Simulation summary

Mg-Ag-Zn compound Mg4AgZn3 in R-3m
functional: r²SCAN
worst-axis ρ0λ: 10.7 ×10⁻¹⁶ Ω m²

W-Pd-Au compound WPd5Au4 in P4/mmm
functional: r²SCAN
worst-axis ρ0λ: 24.1 ×10⁻¹⁶ Ω m²

Pd-Au-Sn compound Pd3Au2Sn in Cmmm
functional: r²SCAN
worst-axis ρ0λ: 18.0 ×10⁻¹⁶ Ω m²

Au-In-Bi compound AuIn8Bi2 in C2/m
functional: r²SCAN
worst-axis ρ0λ: 34.3 ×10⁻¹⁶ Ω m²

Sr-Mg-Sn compound Sr3Mg2Sn4 in C2/m
functional: r²SCAN
worst-axis ρ0λ: 105 ×10⁻¹⁶ Ω m²

Ba-Au-Al compound BaAu2Al2 in I4/mmm
functional: r²SCAN
worst-axis ρ0λ: 18.5 ×10⁻¹⁶ Ω m²

FePd12Sn3 in P4/mmm
functional: r²SCAN
worst-axis ρ0λ: 29.2 ×10⁻¹⁶ Ω m²
degree of spin polarization of the current: 44 %

Co2Ge3 in C2/c
functional: r²SCAN
worst-axis ρ0λ: 54.1 ×10⁻¹⁶ Ω m²
degree of spin polarization of the current: -9 %

Ca2PtP in Amm2
functional: r²SCAN
worst-axis ρ0λ: 34.9 ×10⁻¹⁶ Ω m²

Nb-Co-Zn compound Nb3Co8Zn in R3m
functional: r²SCAN
worst-axis ρ0λ: 19.5 ×10⁻¹⁶ Ω m²
degree of spin polarization of the current: 16 %

Mg-Ir-Au compound Mg8Ir2Au in C2/m
functional: r²SCAN
worst-axis ρ0λ: 20.0 ×10⁻¹⁶ Ω m²

Ca2Ni3Ge5 (calcium nickel germanide) in Ibam
functional: r²SCAN
worst-axis ρ0λ: 22.1 ×10⁻¹⁶ Ω m²

V6Zn2C (vanadium zinc carbide) in P-62m
functional: r²SCAN
worst-axis ρ0λ: 23.2 ×10⁻¹⁶ Ω m²

HgZnF6 in P-1
functional: r²SCAN
worst-axis ρ0λ: 169 ×10⁻¹⁶ Ω m²

Mg2MnPd8 in C2/m
functional: r²SCAN
worst-axis ρ0λ: 25.1 ×10⁻¹⁶ Ω m²

Au6Zn5Sn in P2/m
functional: r²SCAN
worst-axis ρ0λ: 12.3 ×10⁻¹⁶ Ω m²

Sc-Au compound Sc6Au5 in Immm
functional: r²SCAN
worst-axis ρ0λ: 22.9 ×10⁻¹⁶ Ω m²

Ba-Mg-Zn compound BaMg2Zn9 in R-3m
functional: r²SCAN
worst-axis ρ0λ: 26.1 ×10⁻¹⁶ Ω m²

Ba-Pd compound Ba7Pd5 in C2/m
functional: r²SCAN
worst-axis ρ0λ: 51.3 ×10⁻¹⁶ Ω m²

Ba-Bi compound Ba3Bi5 in Fdd2
functional: r²SCAN+rVV10
worst-axis ρ0λ: 88.0 ×10⁻¹⁶ Ω m²

Mg2InAl in I4/mmm
functional: r²SCAN
worst-axis ρ0λ: 9.52 ×10⁻¹⁶ Ω m²

Ni3CuSi6 (nickel copper silicide) in R-3m
functional: r²SCAN
worst-axis ρ0λ: 48.8 ×10⁻¹⁶ Ω m²

V-Mn-Al compound V3Mn4Al in Pmmm
functional: r²SCAN
worst-axis ρ0λ: 18.3 ×10⁻¹⁶ Ω m²
degree of spin polarization of the current: 91 %

NbNiCu in P-6m2
functional: r²SCAN
worst-axis ρ0λ: 7.95 ×10⁻¹⁶ Ω m²

Y-Pd-Ga compound Y5Pd4Ga in P4/mmm
functional: r²SCAN
worst-axis ρ0λ: 18.7 ×10⁻¹⁶ Ω m²

ScNiAs2 (scandium nickel arsenide) in I4/mmm
functional: r²SCAN
worst-axis ρ0λ: 63.9 ×10⁻¹⁶ Ω m²

Sr2MgRh4Sb3 (strontium magnesium rhodium antimonide) in P-4m2
functional: r²SCAN
worst-axis ρ0λ: 25.7 ×10⁻¹⁶ Ω m²

Mg-Nb-Rh-In compound Mg2NbRh4In in P4/mmm
functional: r²SCAN
worst-axis ρ0λ: 29.4 ×10⁻¹⁶ Ω m²

Pt5Al2Si (platinum aluminum silicide) in Pbam
functional: r²SCAN
worst-axis ρ0λ: 18.5 ×10⁻¹⁶ Ω m²

Ti-Au-In compound TiAuIn in P6_3/mmc
functional: r²SCAN
worst-axis ρ0λ: 22.5 ×10⁻¹⁶ Ω m²

Y-Pd-Sn compound Y2Pd2Sn in P4/mbm
functional: r²SCAN
worst-axis ρ0λ: 21.5 ×10⁻¹⁶ Ω m²

Sr2RhAs (strontium rhodium arsenide) in P2_1/m
functional: r²SCAN+rVV10
worst-axis ρ0λ: 644 ×10⁻¹⁶ Ω m²